DFT results

With r2SCAN+rVV10, we obtain for K3Ac2BiS6 (space group C2/m) an energy above the hull (EAH) of 3 meV per atom, an E_coh of 4.40 eV/atom, a crystallographic density D_x of 4.58 g/cm³ and a ΔH_f (incl. SOC) of -1.744 eV/atom.